DFT results

HSE06 gives Li2(BF4)F (I41/amd) a calculated band gap E<sub>g</sub> of 10.1 eV.
LDA gives Al3BiO6 (C2) a calculated band gap E<sub>g</sub> of 3.5 eV.
r2SCAN gives calcium zinc nitride (Ca<sub>2</sub>ZnN) (Cmcm) a calculated band gap E<sub>g</sub> of 0.0 eV.
evGW0@r²SCAN gives La2SiBr2 (P-3m1) a calculated band gap E<sub>g</sub> of 0.6 eV.
r2SCAN gives CdPt2Ga (Fmmm) a calculated band gap E<sub>g</sub> of 0.0 eV.
optB88-vdW gives Ca<sub>4</sub>Cu<sub>4</sub>As<sub>2</sub>BiSb (Imm2) a calculated band gap E<sub>g</sub> of 0.0 eV.
HSE06 predicts that FrLi3S2 (P-3m1) has a calculated band gap E<sub>g</sub> of 3.5 eV.
rev-vdW-DF2 gives titanium nickel germanide (TiNiGe) (Pnma) ((001) biaxial strain, ε = +0.75%) a calculated band gap E<sub>g</sub> of 0.0 eV.
r2SCAN predicts that SrIn<sub>2</sub>(P<sub>2</sub>O<sub>7</sub>)<sub>2</sub> (C2/c) has a calculated band gap E<sub>g</sub> of 4.7 eV.
r2SCAN gives RbAgPS<sub>3</sub> (C2/m) a calculated band gap E<sub>g</sub> of 2.2 eV.
HSE06 gives nickel zirconium sulfide (NiZr<sub>2</sub>S<sub>4</sub>) (Fd-3m) a calculated band gap E<sub>g</sub> of 0.0 eV.
HISS gives gray As (R-3m) (-3% uniaxial strain along [11-20], other dimensions held) a calculated band gap E<sub>g</sub> of 0.0 eV. Experiment gives unstrained As (amorphous) a band gap of 1.18 eV (300 K).
r2SCAN gives BaSiB<sub>2</sub>Se<sub>6</sub> (P1) a calculated band gap E<sub>g</sub> of 2.6 eV.
AM05 predicts that cesium lithium phosphide (CsLi<sub>2</sub>P) (R-3m) has a calculated band gap E<sub>g</sub> of 0.7 eV.
MS-PBEl gives Zr2PtAu (P4/mmm) (remark: doubtful: it relaxed to a cell whose proportions differ from the given one's by over 8%) a calculated band gap E<sub>g</sub> of 0.0 eV.
r2SCAN gives rubidium technetium oxide (RbTcO<sub>3</sub>) (P-1) a calculated band gap E<sub>g</sub> of 1.2 eV.
HISS predicts that the intermetallic Pt<sub>3</sub>Ag<sub>2</sub>(110) surface (I4/mmm) (7.8 Å thick layer) has a calculated band gap E<sub>g</sub> of 0.0 eV.
HSE06 gives CoCrGeO<sub>6</sub> (P4<sub>2</sub>nm) a calculated band gap E<sub>g</sub> of 1.0 eV.
HSE06 gives SrNiGa3 (I4mm) a calculated band gap E<sub>g</sub> of 0.0 eV.
HSE06 predicts that ordered BeAs<sub>0.5</sub>P<sub>1.5</sub> (Imm2) has a calculated band gap E<sub>g</sub> of 0.2 eV.
r2SCAN gives Lu<sub>3</sub>GeSe<sub>2</sub> (Immm) (at the lattice parameters of Sc<sub>3</sub>GeSe<sub>2</sub>) a calculated band gap E<sub>g</sub> of 0.0 eV.
HSE06 predicts that titanium tungsten germanide (TiWGe) (I4mm) has a calculated band gap E<sub>g</sub> of 0.0 eV.
HSE06 predicts that Er<sub>2</sub>H<sub>2</sub>I<sub>3</sub>Cl (P3m1) (remark: 4f levels left out) has a calculated band gap E<sub>g</sub> of 4.0 eV.
r²SCAN+D4 gives Sb<sub>4</sub>S<sub>3</sub> (R-3m) a calculated band gap E<sub>g</sub> of 0.0 eV.
HSE06 gives chromium titanium vanadium oxide (CrTiV<sub>2</sub>O<sub>6</sub>) (R3) a calculated band gap E<sub>g</sub> of 1.4 eV.
HSE06 gives In(NO<sub>3</sub>)<sub>3</sub>·5H<sub>2</sub>O (C2/c) a calculated band gap E<sub>g</sub> of 5.7 eV.
PBEsol0 predicts that chalcopyrite cadmium silicon arsenide (I-42d) (under 2 GPa) has a calculated band gap E<sub>g</sub> of 2.2 eV. Experimentally, CdSiAs2 (chalcopyrite, I-42d) at ambient pressure has a band gap of 1.6 eV (298 K).
SCAN gives K<sub>2</sub>TeBr<sub>4</sub>I<sub>2</sub> (I4/m) a calculated band gap E<sub>g</sub> of 1.9 eV.
HSE06 gives C<sub>12</sub>H<sub>18</sub>Cl<sub>2</sub>N<sub>2</sub>O<sub>2</sub> (P-1) a calculated band gap E<sub>g</sub> of 4.0 eV.
r2SCAN gives RbMgSbI<sub>6</sub> (P312) a calculated band gap E<sub>g</sub> of 2.8 eV.
HSE06 gives strontium nickel silicide (SrNi<sub>5</sub>Si<sub>3</sub>) (Cmcm) a calculated band gap E<sub>g</sub> of 0.0 eV.
r²SCAN+D3(BJ)+SOC predicts that barium titanium oxide (Ba<sub>3</sub>Ti<sub>2</sub>O<sub>7</sub>) (Fmm2) (-2.25% [010] uniaxial strain, lateral dimensions fixed) has a calculated band gap E<sub>g</sub> of 2.6 eV.